| Crystal | Space group | Case | Functional | Remark | Result |
|---|---|---|---|---|---|
| BaAg2O2 | I41/amd | (001) surface, ending in half a plane of Ag over O, from the bulk band edges | hybrid DFT (HSE06) | - | surface electron affinity 1.59 eV |
| amorphous Hf37Ta31Al25Zr7 oxide | - | - | r2SCAN+rVV10 | a learned potential made the glass | harmonic heat capacity (500 K) 0.394 J/(g K); harmonic heat capacity (600 K) 0.409 J/(g K) |
| magnesium selenate | No. 63 | - | r2SCAN, without spin-orbit coupling, at 300 K | - | density-of-states mass of the electrons 0.52 mₑ; density-of-states mass of the holes 3.11 mₑ |
| high-temperature Ru2Ge3 | - | - | HSE06 + SOC | - | undoped Seebeck coefficient (600 K) 506 μV/K; undoped Seebeck coefficient (900 K) 330 μV/K |
| PdAc2RaO5 | No. 127 | - | DFT (r2SCAN) | - | energy above hull 0.0 meV/atom; cohesive energy 5.79 eV/atom; density 9.35 g/cm³; formation energy with spin-orbit coupling -2.810 eV/atom |
| MgB9N | No. 166 | point defect H_i | r2SCAN with HSE06 band edges | further charges may be stable | transition level above valence band (+1/-1) 1.45 eV; transition level below conduction band (+1/-1) 0.92 eV |
| VInCs2Br6 | No. 225 | - | r2SCAN+U+rVV10 | - | field gradient Vzz (Br) 22.7 ×10²¹ V/m²; field gradient's asymmetry (Br) 0.14; quadrupole coupling size (Br) 169 MHz; highest NQR line (Br) 85.0 MHz |
| C16H20Gd2O20S2 | P-1 | - | r2SCAN+rVV10 | - | electrons per atom (filled shells, C 2p) 2.6; band centre from the valence band top (filled shells, C 2p) -4.38 eV; electrons per atom (filled shells, O 2p) 4.8; band centre from the valence band top (filled shells, O 2p) -3.41 eV; electrons per atom (filled shells, S 3p) 1.5; band centre from the valence band top (filled shells, S 3p) -6.61 eV |
| InReZr2(100) surface | No. 225 | - | DFT (r2SCAN) | - | surface energy 1.64 J/m2 |
| ordered Hg0.6Zn0.4S | No. 119 | - | LAK | - | electron effective mass 0.10 m_e |
| Tm4O7BCl | No. 14 | point defect Mg_Tm, site 4e at 0.32 0.61 0.78 | r2SCAN with HSE06 band edges | further charges may be stable | emission width at 300 K (electron capture at charge 0) 0.78 eV |
| InMgNa2F7 | No. 62 | - | DFT (r2SCAN) | - | bulk modulus 57 GPa |